DFT results

* WC-type molybdenum monocarbide: r2SCAN mean linear thermal expansion at 300 K 4.0 ppm/K, mean linear thermal expansion from 300 to 1000 K 5.3 ppm/K, fully quasi harmonic thermal expansion at 300 K 4.1 ppm/K, mean Gruneisen parameter at 300 K 1.52, thermal pressure at 300 K 4.3 MPa/K, zero point swelling 0.57 % of volume; vs expt.: MoC (hexagonal): linear thermal expansion coefficient 5.76 10⁻⁶/K
* 1T-titanium disulfide (P3̄m1, trigonal): r2SCAN+rVV10 mean linear thermal expansion at 300 K 21.0 ppm/K, fully quasi harmonic thermal expansion at 300 K 26.0 ppm/K, electrons part of thermal expansion -0.3 ppm/K, mean Gruneisen parameter at 300 K 1.00, thermal pressure at 300 K 1.9 MPa/K, zero point swelling 0.75 % of volume; vs expt.: linear thermal expansion coefficient 19.4 10⁻⁶/K (C6, along c, 298 K, Ti1+xS2, x near 0)
* 1T-SnSe2 (P-3m1): r2SCAN+rVV10 mean linear thermal expansion at 300 K 11.0 ppm/K, mean linear thermal expansion from 300 to 1000 K 11.2 ppm/K, fully quasi harmonic thermal expansion at 300 K 12.0 ppm/K, mean Gruneisen parameter at 300 K 0.53, thermal pressure at 300 K 0.80 MPa/K, zero point swelling 0.29 % of volume